Simulation summary

[r2SCAN] monoclinic ordered MgSe₀.₇₅Te₀.₂₅ (space group Cm, #8), +1% [010] uniaxial strain: maximum first-shell Mg–neighbour separation r_max = 2.763 Å, average strain perpendicular to the loading direction = -0.350 %